Task: estimate the r2SCAN+rVV10 result for Hf₃Po₂ (I4/mmm, #139).
Answer: CIE L* 69, CIELAB a* -2, CIE b* -3 and CIELAB chroma C* 4

Task: estimate the r²SCAN result for Ga₃Ni₄Ti₂ (C2/m, #12).
Answer: CIE L* 76, CIELAB a* 0.00, CIE b* -2 and CIELAB chroma C* 2

Task: estimate the r²SCAN result for Al₅Pd₄Nb (P4/mmm, #123).
Answer: CIE L* 78, CIELAB a* 6, CIE b* 13 and CIELAB chroma C* 14

Task: estimate the r²SCAN result for Ni₂₁W₂B₆ (Fm-3m, #225).
Answer: CIE L* 80, CIELAB a* 2, CIE b* 4 and CIELAB chroma C* 5

Task: estimate the r²SCAN result for InZnRhSr (R3m, #160).
Answer: CIE L* 84, CIELAB a* -1, CIE b* 4 and CIELAB chroma C* 5

Task: estimate the r²SCAN result for Ga₅ZnO₈ (F-43m, #216).
Answer: CIE L* 20, CIELAB a* 30, CIE b* -6 and CIELAB chroma C* 30

Task: estimate the r²SCAN result for PdMgSm (P-62m, #189).
Answer: CIE L* 82, CIELAB a* -3, CIE b* 14 and CIELAB chroma C* 14

Q: What does r²SCAN give for NiFe₂Mo (P4/mmm, #123)?
A: The CIE L* is 85, the CIELAB a* is 1, the CIE b* is -1 and the CIELAB chroma C* is 2.

Task: estimate the r²SCAN result for Ca2NiRh3Sb4 (P-4m2).
Answer: CIE L* 73, CIELAB a* 1, CIE b* 11 and CIELAB chroma C* 12

Q: What does r²SCAN give for SnZn₂Au₂ (I4/mmm, #139)?
A: The CIE L* is 88, the CIELAB a* is 0.00, the CIE b* is 0.00 and the CIELAB chroma C* is 0.00.

Q: What does r²SCAN give for SrPd2GaAl (P4/nmm)?
A: The CIE L* is 87, the CIELAB a* is -2, the CIE b* is 11 and the CIELAB chroma C* is 11.

Q: What does r²SCAN give for Sc₃PS₂ (P-3m1, #164)?
A: The CIE L* is 48, the CIELAB a* is 0.00, the CIE b* is -14 and the CIELAB chroma C* is 14.

Task: estimate the r²SCAN result for Ga₃Zn₄NiSr₂ (P-4m2, #115).
Answer: CIE L* 81, CIELAB a* -3, CIE b* 2 and CIELAB chroma C* 4

Q: What does r²SCAN give for Al₂AuTi₂ (P4/mbm, #127)?
A: The CIE L* is 77, the CIELAB a* is 2, the CIE b* is 0.00 and the CIELAB chroma C* is 2.

Q: What does r²SCAN give for CuPtZrSi₂ (I-4m2, #119)?
A: The CIE L* is 77, the CIELAB a* is -2, the CIE b* is 1 and the CIELAB chroma C* is 2.

Q: What does r²SCAN give for CuIrMg₄La₂ (Amm2, #38)?
A: The CIE L* is 81, the CIELAB a* is 1, the CIE b* is 2 and the CIELAB chroma C* is 2.

Task: estimate the r²SCAN result for In₂YBa (P4/mmm, #123).
Answer: CIE L* 82, CIELAB a* -1, CIE b* 6 and CIELAB chroma C* 6

Task: estimate the r²SCAN result for Ta12P7 (P-6).
Answer: CIE L* 80, CIELAB a* 2, CIE b* 3 and CIELAB chroma C* 4

Q: What does r²SCAN give for LaSbO (C2/m, #12)?
A: The CIE L* is 66, the CIELAB a* is -7, the CIE b* is -10 and the CIELAB chroma C* is 12.

Task: estimate the r²SCAN result for Ca5Ga4 (C2/m).
Answer: CIE L* 79, CIELAB a* -3, CIE b* 5 and CIELAB chroma C* 6

Q: What does r²SCAN give for VNb₂Ti₂B₆ (Cmmm, #65)?
A: The CIE L* is 78, the CIELAB a* is 0.00, the CIE b* is 7 and the CIELAB chroma C* is 7.

Q: What does r²SCAN give for Zn₂Au₄MgSr (R-3m, #166)?
A: The CIE L* is 87, the CIELAB a* is 3, the CIE b* is 9 and the CIELAB chroma C* is 10.

Task: estimate the r²SCAN result for Ta₄CN₃ (Pm-3m, #221).
Answer: CIE L* 96, CIE b* 5 and CIELAB chroma C* 6

Q: What does r²SCAN give for Ga₄Ir₅Mo (P4/mmm, #123)?
A: The CIE L* is 77, the CIELAB a* is 5, the CIE b* is 3 and the CIELAB chroma C* is 5.